Calculated properties

r²SCAN gives Sc3Pt3Zn (Cmcm) a permittivity at 633 nm (ε1) of -4.2 and a permittivity at 633 nm (ε2) of 14.
r²SCAN gives YbRu2Al10 (Cmcm) a permittivity at 633 nm (ε1) of 12 and a permittivity at 633 nm (ε2) of 31.
r²SCAN predicts that Au3ScY2 (P4/mmm, No. 123) has a permittivity at 633 nm (ε1) of -3.4 and a permittivity at 633 nm (ε2) of 5.9.
r²SCAN gives In5Sr5Si (P-6m2, No. 187) a permittivity at 633 nm (ε1) of -3.2 and a permittivity at 633 nm (ε2) of 22.